| Compound | Symmetry | Case | Theory | Remark | Result |
|---|---|---|---|---|---|
| CaSb2O4 | C2/m | - | r²SCAN and r²SCAN+rVV10 | - | static relative permittivity 13.8 |
| Sn2Hf6As | P-62m | - | r²SCAN | - | atomic volume 21.0 Å^3/atom |
| Zn5Zr3 | Cmcm | - | r²SCAN | - | real permittivity ε′ at 633 nm -3.9; ε_2 at 633 nm 14 |
| MoIn2O6 | P42/mnm | - | HSE06 | - | theoretical minimum vertical gap between the valence and conduction bands 2.32 eV |
| Si2N2O | Cmc21 | N–N defect pair (N_O–N_O) | PBE0 | - | metastable E(0/1-) - E_VBM 3.14 eV; metastable E(1-/2-) - E_VBM 3.08 eV |
| Na(CH4ON2)Cl·H2O | C2 | - | r²SCAN+rVV10 | - | shear modulus of elasticity 8.3 GPa; Young's modulus 21.8 GPa; Poisson's ratio 0.31; mass per unit volume 1.63 g/cm3; bulk modulus −V(∂P/∂V) 18.4 GPa; universal anisotropy 1.9 |
| RbYO2 | R-3m | (10-14) surface, ending in O over RbY, from the bulk band edges | HSE06 | - | CBM depth below vacuum -0.53 eV |
| Os2Pu | Fd-3m | - | r²SCAN | - | d_NN(Os–Os) 2.67 Å; closest Pu–Os contact distance 3.14 Å |
| zinc-blende GaP | - | N–vacancy defect pair (N_P–v_P) | r²SCAN | N_P–v_P(-3) can rearrange into a lower defect; N_P–v_P can rearrange into a lower defect | E(1-/3-) - E_VBM 1.65 eV |
| 1T-SiTe2 | P-3m1 | calculated at 300 K | r²SCAN+rVV10 | - | median speed of heat-carrying phonons along the highest-κ direction 1.7 km s⁻¹; median lifetime of the phonons responsible for heat conduction along the easiest heat-flow direction 12 ps |
| AlVO4 | C2/m | - | r²SCAN+D3(BJ) | doubtful | m_e* 2.98 mₑ |
| AuCuO | Cmcm | - | SOGGA11 | - | atomic volume 15.6 Å^3/atom |
| Ni2Al | Cmc21 | - | r²SCAN-L | - | atomic volume 11.8 Å^3/atom |
| Ta2Sr4O9 | P63/m | - | r²SCAN | - | electron–LO-phonon coupling constant α_e 4.51; e⁻ polaron binding energy 219 meV; mean polar LO phonon energy 46 meV |
| Pt2PdCoO6 | Cmmm | calculated at 600 K | r²SCAN+U | - | median mean free path of heat carriers 31 nm; median group velocity of heat-carrying phonons 3.0 km s⁻¹; median phonon lifetime (heat-carrying modes) 9.5 ps |
| cubic TiC (100)/orthorhombic GeS (100) interface | - | - | r²SCAN+rVV10 | this method failed a lab check: work of separation | separation work 0.677 J/m^2 |
| InRuY | P-62m | - | r²SCAN | - | unscreened free-carrier plasma energy ħω_p 2.94 eV; minimum unscreened ħω_p over polarizations 2.83 eV; position of the lowest plasmon resonance 13.72 eV; Q_LSP (−ε′/ε″) at 633 nm 0.29; opaque-surface solar absorptance α_sol 36 %; daylight transmittance of a 10 nm film 23 % |
| AgNa4 | I41/a | - | r²SCAN | - | Ag 4d contribution to N(E_F) in states per eV per Ag atom 0.011 |
| Ba2ReH7 | Fmm2 | - | r²SCAN | - | m_e* 0.94 mₑ |
| La2AsN | P2/c | - | r²SCAN+rVV10 | - | energy above the hull (EAH) 131 meV/atom; cohesive energy of the solid 5.66 eV/atom; mass per unit volume 5.99 g/cm3 |
| Pt6Ca2BP | Pmmn | - | r²SCAN | - | R at λ = 450 nm 45 %; R at λ = 550 nm 51 %; R at λ = 633 nm 53 %; R at λ = 650 nm 54 % |
| InAgF4 | P21/c | p-type transport | r²SCAN + SOC | The undoped crystal's own electrons and holes change the coefficient by 10 μV/K or more up to 10¹⁸ per cm³ at 900 K, and the second set's often at heavier doping and lower temperature too. Those values hang on the gap, and on giving electrons and holes the same relaxation time. r2SCAN usually makes a gap too narrow. HSE06 gives these bands a gap of 2.61 eV; The holes are so heavy that they may hop rather than move in bands, which the calculation assumes | absolute Seebeck coefficient S(T = 900 K) at doping level N = 1e+18 cm⁻³ 267 uV/K; absolute Seebeck coefficient S(T = 900 K) at doping level N = 1e+19 cm⁻³ 594 uV/K; absolute Seebeck coefficient S(T = 900 K) at doping level N = 1e+20 cm⁻³ 404 uV/K; absolute Seebeck coefficient S(T = 900 K) at doping level N = 1e+21 cm⁻³ 204 uV/K |
| AlGaMgO4 | Imma | - | AK13 | - | theoretical band-gap energy 5.55 eV |
| La4CuO7 | C2/m | (010) surface, ending in La4CuO7 over La4CuO7, from the bulk band edges | r²SCAN | - | VBM depth below vacuum 3.77 eV |
| KIrSe2 | R-3m | (10-17) surface | r²SCAN+rVV10 | - | surface energy 0.70 J/m^2 |
| ZnPt4Ni3 | I4/mmm | - | r²SCAN | - | shear modulus of elasticity 86.9 GPa; Young's modulus 230 GPa; Poisson's ratio 0.32; mass per unit volume 15.8 g/cm3; bulk modulus −V(∂P/∂V) 218 GPa; universal anisotropy 0.72 |
| Al7S10(11-20) | R32 | top layer S, then 2 S, from the bulk band edges | HSE06 | - | CBM depth below vacuum 2.99 eV |
| tetragonal PdO | P42/mmc | +1% uniaxial strain along [001] | PBEsol+DMFT | - | largest paramagnetic-state d-shell local moment at long times 0.059 μ_B; largest instantaneous d-shell magnetic moment 0.865 μ_B; quasiparticle mass enhancement 1.200 |
| Zr5Tl4C4 | P-3m1 | (0001) surface | r²SCAN | - | surface energy 0.17 J/m^2 |
| ordered Mg0.2Cd0.4Hg0.4Se | I-4m2 | uniaxial strain ε = -2.4% along [110] | PBEsol | doubtful: the gap is so narrow that the bands may be crossed or inverted | theoretical E_g^dir 0.023 eV |
| Al9Pd2Ba3 | Immm | - | r²SCAN | - | absorptive part of the interband relative permittivity at 0.5 eV 35; absorptive part of the interband relative permittivity at 0.75 eV 35; absorptive part of the interband relative permittivity at 1 eV 28; absorptive part of the interband relative permittivity at 1.25 eV 24; absorptive part of the interband relative permittivity at 1.5 eV 24; absorptive part of the interband relative permittivity at 2 eV 22 |
| VMnRb2S4 | Fddd | - | r²SCAN+rVV10 | - | occupation n_4p per Rb atom 6.0; mean energy of the filled rubidium 4p states measured from the valence band edge -11.39 eV; occupation n_3d per Mn atom 5.4; mean energy of the filled manganese 3d states measured from the valence band edge -2.88 eV; occupation n_3d per V atom 3.8; mean energy of the filled vanadium 3d states measured from the valence band edge -2.91 eV |